Calculated properties

AlC2P (space group I-42d) (temperature: 300, mass of: Al, mass: 80.0) was studied in Boltzmann equation in the hybrid HSE06, with Al's mass set to 80, where its average lattice thermal conductivity at room temperature from the Boltzmann transport equation (HSE06, mass of one element changed) equals 143.65 W/mK, its largest principal value of the HSE06 BTE lattice thermal conductivity tensor at room temperature after mass substitution on one element equals 150.73 W/mK, its lowest directional κL at room temperature from the HSE06 phonon Boltzmann transport equation with one element's mass modified equals 129.50 W/mK, its κph along the most conductive direction divided by κph along the least conductive at room temperature (Peierls–Boltzmann equation, HSE06, one element's mass artificially changed) equals 1.16, its average isotopically pure lattice thermal conductivity at room temperature (BTE, HSE06, atomic mass of one element changed) equals 143.79 W/mK and its average phonon linewidth-to-frequency ratio at room temperature from the HSE06 Boltzmann transport equation with the mass of one element altered equals 0.24 %.